- hcp In: r2SCAN meta-GGA width of the photon-energy range with hyperbolic dispersion 0.00 eV, average imaginary part of the interband relative permittivity (800–2500 nm) 63
- B2Al4P3As3 [P3m1]: mBEEF formation energy -0.26 eV per atom